{"formula": "Ag₃Cu", "sg": "#139", "xc": "r2SCAN meta-GGA", "conventional cell volume (Z = 2) [Å³]": 127.1}
{"formula": "GdUIr₂", "sg": "#11", "xc": "r2SCAN meta-GGA", "cell volume V [Å³]": 171.6, "number of formula units Z": 2, "volume per atom [Å³]": 21.45}
{"formula": "CrFe₂Rh", "sg": "#139", "xc": "MACE-MPA-0 (machine-learned potential)", "unit cell volume [Å³]": 99.59, "number of formula units Z": 2}
{"formula": "potassium selenide (K₂Se)", "sg": "#43", "xc": "r2SCAN meta-GGA", "cell volume (Z = 8) [Å³]": 859.4}
{"formula": "CaGaSi", "sg": "#194", "xc": "r2SCAN meta-GGA", "unit-cell volume (18 atoms) [Å³]": 386.3}
{"formula": "C₁₀H₂₂Cl₄Se₂Sn", "sg": "#15", "xc": "MACE-MPA-0+D3(BJ) (machine-learned potential)", "volume of the unit cell (Z = 4) [Å³]": 1976}
{"formula": "Y₃Ni₂ZnAl₃", "sg": "#189", "xc": "SevenNet-0 (machine-learned potential)", "unit-cell volume (Z = 1) [Å³]": 171.3}
{"formula": "BaAu₂", "sg": "#191", "xc": "r2SCAN+SOC", "unit-cell volume (3 atoms) [Å³]": 84.56, "volume per atom [Å³]": 28.19}
{"formula": "SrAuAs", "sg": "#187", "xc": "r2SCAN meta-GGA", "unit cell volume (9 atoms) [Å³]": 223.5}
{"formula": "Tl₉BiTe₆", "sg": "#87", "xc": "r2SCAN+rVV10", "unit-cell volume (32 atoms) [Å³]": 1038}
{"formula": "rocksalt vanadium nitride", "xc": "GGA-PBE", "volume of the unit cell (Z = 4) [Å³]": 69.81}
{"formula": "NbCoSi", "sg": "#216", "xc": "M06-SX", "unit cell volume [Å³]": 172.2, "number of formula units Z": 4}
{"formula": "B₄CO₄", "sg": "#82", "xc": "r2SCAN meta-GGA", "unit cell volume [Å³]": 119.9, "number of formula units Z": 2}
{"formula": "C15 ZrMn₂", "xc": "r2SCAN meta-GGA", "remark": "doubtful", "unit cell volume [Å³]": 355.6, "number of atoms in the cell": 24}
{"formula": "MnNi₉Sn₂", "sg": "#123", "xc": "r2SCAN meta-GGA", "unit cell volume (Z = 1) [Å³]": 145.6}
{"formula": "Y₂Pt₃InSi₄", "sg": "#115", "xc": "r2SCAN meta-GGA", "cell volume V (Z = 1) [Å³]": 179.2}
{"formula": "NiAs-type aluminum arsenide", "sg": "#194", "xc": "HSE06 hybrid DFT", "unit cell volume (Z = 2) [Å³]": 72.01}
{"formula": "Mg4In2Bi", "sg": "I-42d", "xc": "r2SCAN meta-GGA", "unit cell volume [Å³]": 701.7, "number of atoms in the cell": 28, "volume per atom [Å³]": 25.06}
{"formula": "Pt₃Ga₇", "sg": "#229", "xc": "r2SCAN meta-GGA", "cell volume V [Å³]": 680.4, "number of atoms in the cell": 40, "volume per atom [Å³]": 17.01}
{"formula": "Zn₂Al", "sg": "#139", "xc": "vdW-DF3-opt2", "unit cell volume (6 atoms) [Å³]": 94.71, "volume per atom [Å³]": 15.79}
{"formula": "CrB-type yttrium monosilicide", "sg": "#63", "xc": "rev-vdW-DF2", "cell volume [Å³]": 171.5, "number of atoms in the cell": 8}
{"formula": "SrVRh₂", "sg": "#123", "xc": "r2SCAN meta-GGA", "unit-cell volume (4 atoms) [Å³]": 70.96}
{"formula": "TaNb₂Si₂Ge₄", "sg": "#1", "xc": "r2SCAN meta-GGA", "cell volume V [Å³]": 140.1, "number of atoms in the cell": 9}
{"formula": "SnSSe", "sg": "#12", "xc": "PET-MAD-S 1.6+D3(BJ) (machine-learned potential)", "conventional cell volume (Z = 4) [Å³]": 294.5}
{"formula": "VNiGe", "sg": "Pnma", "xc": "PET-MAD-S 1.6 (machine-learned potential)", "unit-cell volume (12 atoms) [Å³]": 153.8, "volume per atom [Å³]": 12.82}
{"formula": "Ca₂YS₃", "sg": "#164", "xc": "GGA-PBEsol", "cell volume V [Å³]": 128.7, "number of atoms in the cell": 6}
{"formula": "Cu4Al", "sg": "I4/m", "xc": "r2SCAN meta-GGA", "unit cell volume (10 atoms) [Å³]": 119.3}
{"formula": "Ge₉Sn₂Si", "sg": "#8", "xc": "r2SCAN meta-GGA", "unit cell volume [Å³]": 586.0, "number of atoms in the cell": 24}
{"formula": "RbMg₂Se₂Br", "sg": "#26", "xc": "r2SCANh", "unit-cell volume [Å³]": 363.7, "number of formula units Z": 2, "volume per atom [Å³]": 30.31}
{"formula": "CsLi₂Zn₁₀Al₃", "sg": "#189", "xc": "r2SCAN+rVV10", "unit cell volume (Z = 1) [Å³]": 290.2}
{"formula": "TiSiC₂", "sg": "#186", "xc": "GGA-PBEsol", "cell volume [Å³]": 92.46, "number of formula units Z": 2}
{"formula": "Y₂Sc₂CSn₂", "sg": "#139", "xc": "GGA-PBEsol", "unit cell volume (Z = 2) [Å³]": 312.6}